Computed values

According to PET-OMAD-S (machine-learned potential), NbCuNi₆ (No. 65) (-2% isotropic strain within the (001) plane) has a lowest ω_opt(Γ) (< 0 if imaginary) of 119.7 cm^-1.
According to DFT-PBEsol, LaZnGa₂ (No. 166) has a lowest ω_opt(Γ) (< 0 if imaginary) of 78.57 cm^-1, a basal-plane ρ_e-ph at 300 K of 25.66 μΩ·cm, a phonon contribution to the c-axis resistivity at 300 K of 31.57 μΩ·cm, an electron-phonon coupling strength λ of 0.388 and an electron mean free path at 300 K of 7.690 nm.